r2SCAN+rVV10 run on Rb2CeNpS6 in Fm-3m finished: net spin moment = 0.00 Bohr magnetons per atom
hybrid DFT (HSE06) run on AgPt2F11 in I4/mcm, no. 140 finished: computed energy band gap = 0.75 eV
r2SCAN+U run on CrPoO2 in R-3m, no. 166 (remark: One compound that might be among its lowest competing phases, CrPo5O8 (structure by analogy, space group P2_1/c, with 112 atoms in its primitive cell), went uncalculated, so the energy above the hull may be too low) finished: E above hull = 330 meV per atom
HSE06 + SOC run on ScInS3 in Cmc21, electrons finished: peak thermoelectric power factor per relaxation time at 300 K = 21 ×10¹⁰ W/(m K² s), peak thermoelectric power factor per relaxation time at 600 K = 44 ×10¹⁰ W/(m K² s), peak thermoelectric power factor per relaxation time at 900 K = 58 ×10¹⁰ W/(m K² s)